First-principles data

Sc2SbSe (space group Pmmn); DFT-r2SCAN; mean interband ε2 from 800 to 2500 nm: 8.2
intermetallic Mn3Co2Ni7 (space group Pmmm), 12 GPa; DFT-PBEsol; magnetic moment: 1.02 μB/atom
barium palladium iridium oxide (Ba2PdIrO6) (space group I4/m); DFT-r2SCAN; distance to the next valence band of its spin: 0.02 eV
V2TiMoO8 (space group Immm); DFT-PBEsol; bulk modulus: 240 GPa
BeCuP (space group P63mc); DFT-PBEsol; elastic constant C44: 20.55 GPa; Poisson's ratio (Hill average): 0.285; longitudinal speed of sound in a polycrystal: 5.806 km/s; transverse speed of sound in a polycrystal: 3.183 km/s; elastic Debye temperature: 447.1 K
V6RhAl (space group Pm-3); DFT-r2SCAN (remark: metallic, and in good metals electrons carry most of the heat); bulk over shear modulus: 2.22; longitudinal sound speed: 6.96 km/s; transverse sound speed: 3.69 km/s; mean sound speed: 4.13 km/s; Debye temperature: 517 K; minimum lattice thermal conductivity: 1.4 W/(m K)
P4/nmm BiOCl(001) on F-43m CdSe(100); r2SCAN+rVV10; work of separation: 0.222 J/m²; shortest distance across: 3.14 Å; interface dipole: -0.265 eV
sodium gallium hydride (NaGaH3) (space group P21/c); r2SCAN shifted to the HSE06 gap; refractive index at 589 nm (at 23° from c): 1.84; refractive index at 589 nm (along b): 1.84; refractive index at 589 nm (at 39° from a): 1.93
simple cubic Sb(210) surface, top layer Sb, then Sb; r2SCAN+rVV10; work function: 4.35 eV [measured: Sb (R-3m): work function 4.5 eV]
silver zinc indium sulfide (AgZn2InS4) (space group I-42m), H in an interstitial position (H_i); DFT-HSE06; transition level above valence band (+1/-1): 1.99 eV; transition level below conduction band (+1/-1): 0.19 eV
GaP3Te4Y8 (space group R-3m); r2SCAN+rVV10; shear modulus: 47.6 GPa; Young's modulus: 117 GPa; Poisson ratio: 0.23; density: 5.49 g/cm³; hydrostatic bulk modulus: 73.4 GPa; universal anisotropy index: 0.78
LiLaGe2 (space group Pnma); HSE06 + spin-orbit coupling; undoped Seebeck coefficient (300 K): 5 μV/K; undoped Seebeck coefficient (600 K): 6 μV/K; undoped Seebeck coefficient (900 K): 0 μV/K